AuGaTe2 (P1), -0.5% biaxial strain in the (001) plane
functional: rVV10
lowest optical phonon frequency at Γ (imaginary shown as negative): 24.31 cm-1

WRu4Al3 (I4/mmm), -2.25% uniaxial strain along [100], other dimensions held
functional: r²SCAN
lowest optical phonon frequency at Γ (imaginary shown as negative): 144.3 cm-1